Calculated properties

Task: estimate the r2SCAN result for powellite (calcium molybdate).
Answer: % change in a per 1% change in cell volume 0.30 and axial strain εc (%) at a volume strain of 1% 0.41

Task: estimate the r2SCAN+U result for Co3(C2O4)(SeO3)2 (C2/m).
Answer: % change in a per 1% change in cell volume 0.20, percent change in lattice parameter b per 1% change in volume 0.37 and axial strain εc (%) at a volume strain of 1% 0.58

Q: What does r2SCAN+rVV10 give for Ba5CrN5 (C2/m)?
A: The % change in a per 1% change in cell volume is 0.27, the percent change in lattice parameter b per 1% change in volume is 0.16 and the axial strain εc (%) at a volume strain of 1% is 0.58.

Q: What does r2SCAN+U give for CaVF5 (C2/c)?
A: The % change in a per 1% change in cell volume is 0.27, the percent change in lattice parameter b per 1% change in volume is 0.36 and the axial strain εc (%) at a volume strain of 1% is 0.35.